Calculated properties

PET-OMAD-S (machine-learned potential) gives Hg3ZnSeTe3 in Pmm2, #25 (+0.8% biaxial strain parallel to (001)) an energy relative to the unstrained cell of 0.477 meV/atom and a mean in-plane stress, positive in tension of 0.302 GPa.
r²SCAN gives the (010) surface of Cu6Zn3Sn3Se4S8 in Cm (ending in Zn3Sn3Se4S2 over Cu6S6) a work function of 5.40 eV.
r²SCAN predicts that CoNi2 in Immm has a shear modulus of 102 GPa, a Young's modulus of 266 GPa, a Poisson ratio of 0.30, a density of 9.24 g/cm³, a hydrostatic bulk modulus of 223 GPa and a universal anisotropy index of 1.9.
PET-OMat-S (machine-learned potential) predicts that Ca2La4CoNi3 in Cm, #8 (-2% biaxial strain parallel to (001)) has a lowest optical phonon at the zone centre (negative if imaginary) of 54.03 cm⁻¹.
r²SCAN predicts that MnGaAl3 in Imma has a states at the Fermi level of 0.30 per eV per atom.
r²SCAN predicts that ScHfPTe in R3m has a quadrupole coupling size (Hf) of 66.9 MHz, a highest NQR line (Hf) of 14.3 MHz, a field gradient Vzz (P) of 0.18 ×10²¹ V/m², a field gradient's asymmetry (P) of 0.00, a field gradient Vzz (Te) of 6.85 ×10²¹ V/m² and a field gradient's asymmetry (Te) of 0.00.
GGA-PBEsol predicts that a (10-10)-oriented AsTe2 surface in P-3m1, #164 (14.3 Å thick) has a surface energy of 0.30 J/m².
r2SCAN+rVV10 with HSE06 band edges gives interstitial H in Pb2Ti3O8 in C2/m (in the growth that favours it most) a formation energy with Fermi level at valence band top (charge +1) of -0.81 eV and a formation energy with Fermi level at valence band top (charge -1) of 3.85 eV.
r2SCAN+rVV10 gives monolayer TiS3 on ZrC(100) a unrelaxed work of separation of 0.844 J/m², a spacing of 2.94 Å, a work function of the contact of 4.12 eV and a change of vacuum level on adding the sheet of 0.803 eV.
r²SCAN gives ordered ZrGe0.75Si0.25 in Pm, #6 an interband ε2 (0.5 eV) of 68, an interband ε2 (0.75 eV) of 52, an interband ε2 (1 eV) of 38, an interband ε2 (1.25 eV) of 31, an interband ε2 (1.5 eV) of 25 and an interband ε2 (2 eV) of 18.
r2SCAN+rVV10 predicts that Ag3PdCl8 in R-3m, #166 has a nearest neighbours (Pd–Cl) of 2.33 Å and a nearest neighbours (Ag–Cl) of 2.50 Å.
r2SCAN+rVV10 predicts that C12H14Cu3I3N4S in P-1, #2 has an elastic constant (C45) of -3.8 GPa, an elastic constant (C46) of -4.0 GPa and an elastic constant (C56) of 2.6 GPa.
r2SCAN+SOC gives Rb3MnBr7 in P4/mbm, #127 an orbital moments (spins along c, Mn) of 0.039 μB and an orbital moments (spins along a, Mn) of 0.045 μB.
r2SCAN with HSE06 band edges gives the point defect V_Ca in β-CaB4O7 a zero phonon line (electron capture at charge -1) of 6.43 eV, a relaxation energy (electron capture at charge -1) of 1.55 eV, a mean phonon energy (electron capture at charge -1) of 117 meV, a lower bound on the Huang Rhys factor (electron capture at charge -1) of 13.2, a classical barrier to nonradiative capture (electron capture at charge -1) of 3.86 eV and an emission peak if radiative (electron capture at charge -1) of 4.89 eV.
HSE06+SOC predicts that Ag2CdSnSeS3 in Cm, #8 has a undoped conductivity over relaxation time (600 K) of 6.9e-05 ×10¹⁸ per Ω m s and a undoped conductivity over relaxation time (900 K) of 0.0055 ×10¹⁸ per Ω m s.
PBE0 gives a Ca_Al-Mg_Al pair in sapphire (Al2O3) (remark: the host may rearrange around Ca_Al–Mg_Al(+2); the host may rearrange around Ca_Al–Mg_Al(+1)) a transition level above valence band (+2/+1) of 0.61 eV.
r2SCAN with hybrid band edges gives a-Hf0.9Al0.1O1.67N0.19/GaN (remark: a learned potential made the glass) a hole barrier of 0.778 eV.
r²SCAN gives Ca2CuAuP2 in P-6m2, #187 a formation energy of -0.98 eV per atom.
r²SCAN predicts that Li2SnN2 in P-3m1, #164 has a formation energy of -0.38 eV per atom.
r2SCAN+rVV10 predicts that AuGaSn in P4/nmm, #129 has a formation energy of -0.11 eV per atom.
r²SCAN gives ordered Hf1.5Zr0.5Ru in P4/mmm, #123 a reflectance (450 nm) of 52 %, a reflectance (550 nm) of 54 %, a reflectance (633 nm) of 57 % and a reflectance (650 nm) of 57 %.
r2SCAN+rVV10 with HSE06 band edges predicts that orthorhombic Ba3P4(100) with a monoclinic Sr2Ru3O10(110) overlayer (remark: this method failed a lab check: a barrier's change between two metals on one substrate) has an electron barrier of 0.73 eV and a hole barrier of 0.34 eV.
optB88-vdW gives bismuthinite (Bi2S3) in Pnma, #62 a density of 6.67 g/cm³ and an energy above competing phases of -65 meV/atom. In the lab, it shows a density of 6.78 g/cm³ (orthorhombic, 298 K).
r²SCAN predicts that Ca3Au9Al2 in Immm, #71 has a permittivity at 633 nm (ε1) of -12 and a permittivity at 633 nm (ε2) of 15.